Computed values

Within DFT-r2SCAN, ε-Cu₃Sb [#59] is found to have a C44 of 20.5 GPa, a C55 of 26.3 GPa and a C66 of 55.2 GPa. Within PET-OMat-S (machine-learned potential), a neutral Ag-on-Hf antisite defect in AgPt₆Hf [#123] (32-atom supercell, elemental reference states) is found to have a formation enthalpy of 4.8 eV. Within HSE06 + spin-orbit coupling, electrons in ordered Ba₀.₅Sr₀.₅BiO₃ [#4] is found to have a (S²σ/τ)_max at T = 300 K subject to abs(S) ≥ 100 μV/K of 2.7 ×10¹⁰ W/(m K² s) and a (S²σ/τ)_max at T = 600 K subject to abs(S) ≥ 100 μV/K of 19 ×10¹⁰ W/(m K² s). Within DFT-r2SCAN, the (112) Ca₃O₅C surface [#140] is found to have a specific surface energy of 0.9 J m-2. Within DFT-PBEsol, CsCl-type CoSi [#221] is found to have a net magnetic moment μ of 0.2 μB/atom. Within DFT-r2SCAN, Hf3Zr2Rh3 [Immm] is found to have a principal component of the electric field gradient at the zirconium site of 8.10 ×10²¹ V/m², a (Vxx − Vyy)/Vzz at the Zr site of 0.20, a magnitude of CQ(Zr) of 34.5 MHz and a highest Zr NQR frequency of 10.3 MHz. Within r2SCAN+U, Ni₅Se₄O₁₂Cl₂ [#2] is found to have an effective density of states at the valence band edge at 300 K of 6.2e+20 per cm³, an energy offset ΔE to the next same-spin valence band of 0.09 eV and an absolute VBM↑–VBM↓ separation of 0.03 eV. Within DFT-r2SCAN, Pd₂IrLa₃ [#65] is found to have a real part of the dielectric constant at a wavelength of 633 nm of 4.4 and an imaginary permittivity ε″ at 633 nm of 19.